| Compound | Symmetry | Method | Result |
|---|---|---|---|
| Hf2Cu2GeSiAs2 | #115 | r²SCAN | cell volume 128.8 Å³; number of formula units Z 1; volume per atom 16.10 Å³ |
| AgAl3As2Te2 | Pm | r2SCAN+rVV10 | unit cell volume (8 atoms) 209.4 Å³ |
| Ba2AgP | #160 | WC | conventional cell volume (hexagonal axes) 439.8 Å³; number of formula units Z 3; volume per atom 36.65 Å³ |
| Li2PmErSe4 | #10 | r²SCAN | conventional cell volume 189.0 Å³; number of formula units Z 1; volume per atom 23.62 Å³ |
| Co2Pd2SbAs | #99 | HISS | cell volume 86.20 Å³; number of formula units Z 1 |
| Sr2PdAuSb2 | #187 | r2SCAN+rVV10 | unit cell volume (Z = 1) 164.4 Å³ |
| hcp elemental tantalum | - | PET-OMAD-S (machine-learned potential) | unit cell volume (2 atoms) 36.34 Å³ |
| BeZn3S2Se2 | #6 | GGA-PBEsol | volume of the conventional unit cell (8 atoms) 155.0 Å³; volume per atom 19.38 Å³ |
| CsTlLi2Br4 | I-42m | HSE06 | unit-cell volume 552.2 Å³; number of formula units Z 2 |
| omega-elemental iron | - | r²SCAN | conventional cell volume 36.84 Å³; number of atoms in the cell 3; volume per atom 12.28 Å³ |
| Na2ZnSnO4 | #7 | r2SCAN+rVV10 | cell volume 228.8 Å³; number of atoms in the cell 16 |
| silicon(IV) sulfide (SiS2) | #9 | optB88-vdW | unit-cell volume 554.1 Å³; number of atoms in the cell 24 |
| bismuth pyrotitanate (Bi2Ti2O7) | #76 | r2SCANh | unit cell volume 568.0 Å³; number of formula units Z 4 |
| CsCl-type RhIn | #221 | r²SCAN | volume of the unit cell (Z = 1) 33.06 Å³; volume per atom 16.53 Å³ |
| CoPtGeSi | #31 | SevenNet-0 (machine-learned potential) | volume of the unit cell (Z = 2) 113.9 Å³ |
| Ba2In3GaAl4 | #115 | r²SCAN | conventional cell volume 258.1 Å³; number of formula units Z 1 |
| Ti2Nb3Ge3 | P3 | LDA | volume of the unit cell 254.6 Å³; number of formula units Z 2 |
| GeSi8C | #160 | GFN1-xTB (tight binding) | conventional cell volume (hexagonal axes) 598.8 Å³; number of atoms in the cell 30 |
| ScRuH3 | #36 | r²SCAN | cell volume V (Z = 4) 173.6 Å³; volume per atom 8.680 Å³ |
| CuCdInS3 | #8 | GGA-PBEsol | cell volume V (12 atoms) 264.1 Å³ |
| Be3ZnTe4 | #215 | B1WC | unit-cell volume (8 atoms) 187.0 Å³ |
| ScGaHfO5 | #10 | r2SCAN+rVV10 | unit cell volume (64 atoms) 809.0 Å³ |
| Mg6SeTe5 | #164 | GGA-PBE | volume of the conventional unit cell 313.8 Å³; number of atoms in the cell 12 |
| SrCaCu2 | Fm-3m | r²SCAN | volume of the conventional unit cell 388.2 Å³; number of atoms in the cell 16 |